[HISS+SOC] orthorhombic AuGaZr₂ (Pmmm, orthorhombic): D(E) averaged from about 0.2 eV below to about 0.2 eV above EF = 0.530 states/eV per atom, average band velocity magnitude at EF = 5.149 10⁵ m/s
[PBEsol+D3(BJ)] LaAu2Zn2 (I4/mmm): D(E) averaged from about 0.2 eV below to about 0.2 eV above EF = 0.590 states/eV per atom